First-principles data

## Nd₂SiO₅ (P2₁/c, No. 14)
r2SCAN results
silicon electric field gradient (Vzz): -2.32 ×10²¹ V/m²
asymmetry parameter η of the Si EFG tensor: 0.98

## Pt₂Ca₂Ge (C2/c, No. 15)
r2SCAN results
calcium electric field gradient (Vzz): 3.35 ×10²¹ V/m²
asymmetry parameter η of the Ca EFG tensor: 0.84
absolute value of the nuclear quadrupole coupling constant of calcium: 3.31 MHz
Ca NQR frequency ν_NQR (highest line): 0.655 MHz
germanium electric field gradient (Vzz): -3.39 ×10²¹ V/m²
asymmetry parameter η of the Ge EFG tensor: 0.12